Formula; Symmetry; Method; Spin magnetisation [T]
AlFe₃Rh₁₂; P4/mmm; r2SCAN + spin-orbit coupling; 0.23